[r2SCAN] rhombohedral Bi2O3 (space group R-3c): hole effective mass in the ab plane = 0.92 m₀, mh* along c = 4.1 m₀
[r2SCAN] ErPtF7 (space group P21/c): hole mass 13° off the bc-plane normal = 4.8 m₀, b-axis hole mass mh,b = 9.2 m₀, hole effective mass at 13° from the c axis = 12 m₀
[r2SCAN] GaCr5S8 (space group Cm): b-axis hole mass mh,b = 2.4 m₀, m* of holes at 10° from the a-axis = 3.2 m₀, hole effective mass at 10° from the normal to the ab plane = 4.9 m₀
[r2SCAN+rVV10] monoclinic PdTeO3 (space group P21/m): b-axis hole mass mh,b = 0.80 m₀, hole effective mass at 9° from [101] = 2.5 m₀, hole effective mass at 19° from [10−1] = 4.5 m₀
[r2SCAN+rVV10] triclinic C19H16ClNO2 (space group P-1): hole effective mass along [1−10] = 3.5 m₀, hole effective mass at 14° from [110] = 38 m₀
[r2SCAN] monoclinic Rb2Sr2TeO6 (space group C2/m): b-axis hole mass mh,b = 3.3 m₀, m* of holes at 7° from the a-axis = 5.2 m₀, hole effective mass at 7° from the normal to the ab plane = 13 m₀
[r2SCAN] Gd4Al4O11 (space group P1): hole effective mass at 11° from [110] = 0.59 m₀, hole effective mass at 11° from [1−10] = 0.79 m₀
[r2SCAN+rVV10] monoclinic C16H14F3N5O (space group P21): b-axis hole mass mh,b = 14 m₀
[r2SCAN] tetragonal BaMoO4 (space group I41/amd): hole effective mass in the ab plane = 3.7 m₀, mh* along c = 4.8 m₀
[r2SCAN+rVV10] C9H12N2O2S (space group P21): m* of holes at 2° from the a-axis = 4.5 m₀, b-axis hole mass mh,b = 6.5 m₀, hole effective mass at 2° from the normal to the ab plane = 21 m₀
[r2SCAN+rVV10] orthorhombic CsYMnS3 (space group Cmcm): mh* along a = 4.0 m₀, b-axis hole mass mh,b = 5.4 m₀, mh* along c = 5.6 m₀
[r2SCAN+rVV10] triclinic PuC10O2N2H10Cl4 (space group P-1): hole mass mh at 10° off the b-axis = 8.0 m₀, hole effective mass at 21° from [1−11] = 14 m₀, hole mass 12° off the bc-plane normal = 24 m₀
[r2SCAN] orthorhombic SrGa2O4 (space group Ama2): mh* along a = 1.1 m₀, b-axis hole mass mh,b = 1.7 m₀, mh* along c = 5.1 m₀
[r2SCAN+U] Li2NiO2 (space group P-3m1): hole effective mass in the ab plane = 1.8 m₀
[r2SCAN] orthorhombic MgZnS2 (space group Pna21): mh* along c = 1.4 m₀, mh* along a = 1.7 m₀, b-axis hole mass mh,b = 1.8 m₀
[r2SCAN] orthorhombic Y2O2(CO3) (space group Cmcm): mh* along c = 1.1 m₀, b-axis hole mass mh,b = 2.0 m₀, mh* along a = 3.2 m₀
[r2SCAN+rVV10] monoclinic C6H10N4 (space group P21/c): hole effective mass perpendicular to the bc plane = 1.2 m₀, b-axis hole mass mh,b = 3.0 m₀, mh* along c = 8.5 m₀
[r2SCAN+rVV10] tetragonal BaAl2Te4 (space group I4/m): hole effective mass in the ab plane = 1.0 m₀, mh* along c = 0.60 m₀
[r2SCAN+U] trigonal Sr3CoTi2O9 (space group P-3m1): hole effective mass in the ab plane = 1.9 m₀, mh* along c = 1.9 m₀
[r2SCAN] trigonal NaCaLaH6 (space group P3): hole effective mass in the ab plane = 5.7 m₀, mh* along c = 0.95 m₀
[r2SCAN] TlSn2(PO4)3 (space group R-3c): hole effective mass in the ab plane = 4.3 m₀, mh* along c = 10 m₀
[r2SCAN] hexagonal Y(CO3)F (space group P-62m): mh* along c = 0.86 m₀
[r2SCAN+rVV10] Na3NdAc2Te6 (space group C2/m): hole effective mass at 20° from [10−1] = 0.47 m₀, b-axis hole mass mh,b = 1.9 m₀, hole effective mass at 21° from [101] = 1.9 m₀
[r2SCAN] monoclinic Ag2Mo2O5(SeO3)2 (space group C2/c): hole effective mass mh* normal to the (001) plane = 3.3 m₀, b-axis hole mass mh,b = 11 m₀, mh* along a = 16 m₀